xenotime-type LuAsO4 by DFT (r2SCAN) -> conventional cell volume 301.7 Å³, number of formula units Z 4, volume per atom 12.57 Å³